Simulation summary

At the DFT-r2SCAN level, BaLu2ZnO5 [Pnma] shows a ρ of 8.80 g/cm³, a signed distance to the hull of all other phases (positive above) of 7 meV atom⁻¹ and an E_coh of 6.07 eV per atom. At the DFT-r2SCAN level, Pt3Nd [Pm-3m, no. 221] shows an ε_2 at 3 eV excluding the intraband (Drude) term of 18 and an ε_2 at 5 eV excluding the intraband (Drude) term of 13. At the r2SCAN+rVV10 level, Fm-3m TiN(100) on Fm-3m Tl2PtCl6(100) (remark: this method failed a lab check: work of separation) shows a work of separation of 0.521 J/m2. At the PET-MAD-S 1.6 (machine-learned potential) level, Pd5In [P-6m2] shows a single-crystal elastic constant C44 of 50.28 GPa, a VRH Poisson's ratio of 0.370, a longitudinal wave velocity of the polycrystalline aggregate of 4.186 km s⁻¹, a transverse sound velocity v_t of the polycrystalline aggregate of 1.901 km s⁻¹ and a Debye temperature derived from elastic moduli of 253.6 K. According to DFT (LDA), LuB12 [Fm-3m, no. 225] has an atomic volume of 7.6 A^3/atom. According to DFT-r2SCAN, SnTiY [P4/nmm, no. 129] has a number of 4d electrons per yttrium atom in filled states of 2.1, a centroid of the occupied Y 4d PDOS (E_F = 0) of -1.69 eV, a number of 3d electrons per titanium atom in filled states of 2.8, a centroid of the occupied Ti 3d PDOS (E_F = 0) of -1.21 eV, a number of 5s electrons per tin atom in filled states of 1.3 and a centroid of the occupied Sn 5s PDOS (E_F = 0) of -7.70 eV. At the r2SCAN with HSE06 band edges level, Mo on Ga's site in zinc-blende GaAs [F-43m] shows a 0–0 transition energy for hole capture starting from charge state 0 of 0.86 eV, a d_FC (hole capture, initial charge state 0) of 0.21 eV, an average phonon energy for hole capture in charge state 0 of 21 meV, a lower bound on the electron–phonon coupling strength (Huang–Rhys S) for hole capture at defect charge 0 of 10.1, a classical activation energy for non-radiative capture of a hole by the defect with charge 0 of 0.49 eV and a PL band maximum ħω_max for radiative capture of a VBM hole in charge state 0 of 0.65 eV. According to DFT-r2SCAN, WMo2 [P-3m1] has a number of 5d electrons per tungsten atom in filled states of 4.8, a centroid of the occupied W 5d PDOS (E_F = 0) of -3.09 eV, a number of 4d electrons per molybdenum atom in filled states of 5.2 and a centroid of the occupied Mo 4d PDOS (E_F = 0) of -3.08 eV. According to r2SCAN+U+rVV10, FeZrI6 [P-31m] has a magnetic moment per atom of 0.00 μB/atom. According to r2SCAN with spin–orbit coupling, MgMnVF6 [P42nm] has an orbital moment of V for c-axis magnetisation of -0.026 μ_B and a local orbital moment on V for spin quantisation along the a axis of -0.027 μ_B. At the DFT-r2SCAN level, W4Nb4Ta3 [C2/m, no. 12] shows an average atomic basin volume of tantalum from Bader analysis of 16.6 Å³, an average atomic basin volume of niobium from Bader analysis of 15.4 Å³ and an average atomic basin volume of tungsten from Bader analysis of 19.2 Å³. According to DFT-HSE06, CoRh2MgC [P4/mmm, no. 123] has a magnetic moment per atom of 0.42 μB/atom.